Simulation summary

formula & space group & theory & result \\
\hline
PtGe4 & Ccce & PET-MAD-S 1.6 (machine-learned potential) & unit cell volume (Z = 4) 356.6 Å³ \\
InGa5As5Sb & No. 156 & PET-OMat-S (machine-learned potential) & cell volume 310.0 Å³; number of atoms in the cell 12; volume per atom 25.83 Å³ \\